[hybrid DFT (HSE06)] MgAu2SiS4 (I-42m): conventional cell volume = 340.1 Å³, number of atoms in the cell = 16
[DFT (PBE)] MoWO5 (Amm2): conventional cell volume = 188.5 Å³, number of atoms in the cell = 14